Computed values

We ran DFT-r2SCAN on a Pd2As/SiGe(110) Schottky junction and found that its interfacial energy σ is -0.05 J/m^2.
We ran DFT-r2SCAN on a gadolinium disilicide/aluminum nitride (0001) Schottky junction and found that its interfacial energy σ is 1.16 J/m^2.
We ran DFT-r2SCAN on a pentatitanium trisilicide/silicon(001) Schottky junction, with interfacial Ge and found that its interfacial energy σ is 0.94 J/m^2.
We ran DFT-r2SCAN on Ca5Si3 on Si(111), with segregated In and found that its interfacial energy σ is 0.33 J/m^2.